| Compound | Space group | Case | Functional | Result |
|---|---|---|---|---|
| HfZr2Cu | P4/mmm | +1.6% biaxial strain in the (001) plane | PET-OMat-S (machine-learned potential) | wavenumber of the lowest-lying optical phonon at the Brillouin zone centre (negative if imaginary) 95.73 cm-1 |
| Sr₄RhTaO₈ | Cmmm | (021) facet, terminated by a half-occupied layer of Rh, with O beneath | r2SCAN meta-GGA | E_vac − EF 3.86 eV |
| Cd₂PdNpO₆ | C2/m | - | r2SCAN meta-GGA | b-axis hole effective mass 1.6 m_0; effective hole mass along a direction tilted 4° from the c axis 2.8 m_0; effective hole mass along a direction tilted 4° from the normal to the b–c plane 24 m_0 |
| Ba₂Sr₄Bi₃O₂ | I4/mmm | - | r²SCAN+rVV10 | formation energy from the elements -1.79 eV per atom |
| ZnNi5 | P-62m | - | DFT-LDA | net spin moment 0.29 μ_B/atom |
| CuNiS₂ | Cmc2₁ | - | r2SCAN meta-GGA | N(EF) 0.14 per eV per atom |
| NiPd₈B | C2/m | double counting: fixed, bands: pbesol, kelvin: 600 | PBEsol+DMFT at 600 K with a fixed double counting, paramagnetic | paramagnetic DMFT band gap 0.0 eV; largest PM-state long-lived site magnetic moment along one axis calculated with DMFT 0.82 Bohr magnetons; largest equal-time local moment along one axis in DMFT 1.04 Bohr magnetons |
| Y₂Au₄ZnIn | P4/mmm | - | r2SCAN meta-GGA | ratio of absorption cross-section to particle volume for a small sphere suspended in water at wavelengths of 400 to 700 nm 31 μm²/μm³; ratio of absorption cross-section to particle volume for a small sphere suspended in water at wavelengths of 700 to 1350 nm 3.2 μm²/μm³ |
| Ge2SiO6 | P-421m | - | r2SCAN meta-GGA | ρ_calc 5.65 g/cm3; cohesive energy Ec 5.43 eV per atom |
| cubic NiMnSb (100)/cubic CdTe (100) stack | - | - | r²SCAN+rVV10 | shortest interatomic distance across the interface 2.49 Å; interface dipole (ID) -0.858 eV |
| Ba₃MgO | Pm3̄m | +2% isotropic strain within the (001) plane | DFT (PBEsol) | computed Eg 0.00 eV |
| LaPd2In | P63/mmc | - | r2SCAN meta-GGA | mean atoms-in-molecules (AIM) charge on La 1.55 e; mean atoms-in-molecules (AIM) charge on Pd -0.89 e; mean atoms-in-molecules (AIM) charge on In 0.24 e |
| Ruddlesden-Popper Ba₄Zr₃S₁₀ | I4/mmm | (100) facet, Ba₄Zr₃S₁₀-terminated, with Ba₄Zr₃S₁₀ beneath, from the bulk band edges | HSE06 hybrid DFT | surface electron affinity (EA) 3.86 eV |
| TaNbCrRu | F-43m | - | r2SCAN meta-GGA | computed Eg 0.00 eV |
| Ti₂FeCo | Fm3̄m | - | r2SCAN meta-GGA | titanium 3d occupation number per atom 2.9; band center ε_3d − EF of occupied Ti states -2.24 eV; iron 3d occupation number per atom 6.9; band center ε_3d − EF of occupied Fe states -1.93 eV; cobalt 3d occupation number per atom 7.8; band center ε_3d − EF of occupied Co states -2.54 eV |
| Fe₄CoGa | P4/mmm | - | r2SCAN meta-GGA | Ga NQCC (absolute value) 7.80 MHz; Ga NQR frequency ν_NQR (highest line) 3.90 MHz |